{"formula": "simple cubic phosphorus", "xc": "rVV10", "cell volume V [Å³]": 15.23, "number of atoms in the cell": 1}
{"formula": "LaIn4", "sg": "Imma, orthorhombic", "xc": "r²SCAN", "volume of the unit cell (20 atoms) [Å³]": 534.4}
{"formula": "Ta3TiCu3", "sg": "P-6m2, hexagonal", "xc": "EAM (force field)", "unit cell volume (7 atoms) [Å³]": 106.8}
{"formula": "Li2Co(CO3)2", "sg": "Fdd2, orthorhombic", "xc": "r²SCAN", "unit cell volume [Å³]": 946.0, "number of atoms in the cell": 88}
{"formula": "WSTe", "sg": "R3m, rhombohedral", "xc": "optB88-vdW", "unit cell volume (hexagonal axes) [Å³]": 200.6, "number of formula units Z": 3, "volume per atom [Å³]": 22.29}
{"formula": "cubic potassium manganese trifluoride", "xc": "PBEsol", "volume of the unit cell (Z = 1) [Å³]": 72.00}
{"formula": "YZr2N3", "sg": "I4/mmm, tetragonal", "xc": "MACE-MPA-0 (machine-learned potential)", "cell volume [Å³]": 156.1, "number of formula units Z": 2, "volume per atom [Å³]": 13.01}
{"formula": "CaMoO3", "sg": "Pnma", "xc": "r²SCAN", "volume of the unit cell (20 atoms) [Å³]": 236.8, "volume per atom [Å³]": 11.84}
{"formula": "Li3CaTeI3", "sg": "Pm", "xc": "r²SCAN", "conventional cell volume (8 atoms) [Å³]": 269.5}
{"formula": "CaAlSiH", "sg": "P3m1", "xc": "PBEsol", "conventional cell volume (4 atoms) [Å³]": 66.99}
{"formula": "BaAgZnAs2", "sg": "I-4m2, tetragonal", "xc": "r²SCAN", "unit cell volume [Å³]": 234.0, "number of atoms in the cell": 10, "volume per atom [Å³]": 23.40}
{"formula": "Hf2C", "sg": "R-3m, rhombohedral", "xc": "r²SCAN", "remark": "doubtful: two programs disagree under PBEsol", "volume of the unit cell (hexagonal axes) [Å³]": 147.0, "number of formula units Z": 3, "volume per atom [Å³]": 16.33}
{"formula": "VNi2Ga", "sg": "P4/mmm, tetragonal", "xc": "MACE-MPA-0 (machine-learned potential)", "cell volume [Å³]": 48.71, "number of atoms in the cell": 4, "volume per atom [Å³]": 12.18}
{"formula": "CsKRb2Te2", "sg": "P-3m1, trigonal", "xc": "TM", "unit-cell volume [Å³]": 248.3, "number of formula units Z": 1}
{"formula": "GePbN2O", "sg": "Cm", "xc": "PBEsol", "unit cell volume (20 atoms) [Å³]": 329.6}
{"formula": "FrAlHBr3", "sg": "P2_1/c, monoclinic", "xc": "HSE06+D3", "unit-cell volume (Z = 4) [Å³]": 761.8, "volume per atom [Å³]": 31.74}
{"formula": "NaLiNb2O6", "sg": "R3", "xc": "PBEsol", "unit-cell volume (hexagonal axes) [Å³]": 340.6, "number of formula units Z": 3}
{"formula": "PtAu", "sg": "R-3m, rhombohedral", "xc": "PBEsol", "unit-cell volume (hexagonal axes, 6 atoms) [Å³]": 96.55, "volume per atom [Å³]": 16.09}
{"formula": "PaHfSe4", "sg": "P2/m, monoclinic", "xc": "r²SCAN", "conventional cell volume [Å³]": 175.9, "number of atoms in the cell": 6}
{"formula": "CoFe2Ni", "sg": "Pmm2", "xc": "PBE", "unit cell volume [Å³]": 45.42, "number of formula units Z": 1}
{"formula": "Y4MnFeZn2C2", "sg": "I4/mmm", "xc": "HSE06", "remark": "doubtful", "conventional cell volume [Å³]": 390.6, "number of formula units Z": 2}
{"formula": "rocksalt zirconium monoboride", "sg": "Fm-3m, cubic", "xc": "PET-OMat-S (machine-learned potential)", "cell volume [Å³]": 118.0, "number of formula units Z": 4}
{"formula": "bismuth(III) sulfide (Bi2S3)", "sg": "P2_1/m, monoclinic", "xc": "r²SCAN+D4", "cell volume [Å³]": 281.5, "number of atoms in the cell": 10}
{"formula": "Cs3Ca2Br4Cl3", "sg": "Immm, orthorhombic", "xc": "r²SCAN+rVV10", "unit cell volume (Z = 2) [Å³]": 864.0}
{"formula": "In3AuAl2Sb6", "sg": "Pmm2, orthorhombic", "xc": "r²SCAN", "unit-cell volume [Å³]": 385.9, "number of formula units Z": 1}
{"formula": "SrYZn", "sg": "I4/mmm, tetragonal", "xc": "r²SCAN", "volume of the conventional unit cell [Å³]": 386.3, "number of atoms in the cell": 12}
{"formula": "Ge23Si4", "sg": "Imma", "xc": "r²SCAN+rVV10", "volume of the conventional unit cell (Z = 4) [Å³]": 2398}
{"formula": "Ge3Si", "sg": "P3m1, trigonal", "xc": "r²SCAN", "unit cell volume [Å³]": 176.9, "number of formula units Z": 2}
{"formula": "Ca3PtI4", "sg": "P-3m1", "xc": "r²SCAN+rVV10", "unit cell volume (Z = 1) [Å³]": 283.8}
{"formula": "Fr2RaSrBi2", "sg": "P-4m2, tetragonal", "xc": "r²SCAN+rVV10", "unit-cell volume [Å³]": 323.2, "number of formula units Z": 1}
{"formula": "Al5P2As2Sb", "sg": "R3m, rhombohedral", "xc": "PET-MAD-S 1.6 (machine-learned potential)", "volume of the unit cell (hexagonal axes, 30 atoms) [Å³]": 694.1}
{"formula": "Sc6InGaN8", "sg": "C2, monoclinic", "xc": "r²SCAN", "conventional cell volume [Å³]": 364.9, "number of formula units Z": 2}